Formula & Space group & Case & Method & Result \\
\hline
fluorite-type CoSi$_2$ & Fm$\bar{3}$m & spin-orbit: if heavy & r2SCAN meta-GGA & ω$_{log}$ 27.4 meV; r2SCAN London penetration depth λ$_L$ in the clean limit, including any SOC correction 36 nm; clean-limit coherence length (r2SCAN, with any SOC correction) 1999 nm; λ⟨ω²⟩ (r2SCAN, with any SOC correction) 438 meV² \\
V$_3$Ti$_2$C$_5$ & R$\bar{3}$m & - & DFT (PBEsol) & ω$_{log}$ 32.5 meV; clean-limit London penetration depth 65 nm; superconducting coherence length in the clean limit 24 nm; superconducting gap variation over the Fermi surface 71 %; λ × mean-squared phonon energy 1408 meV² \\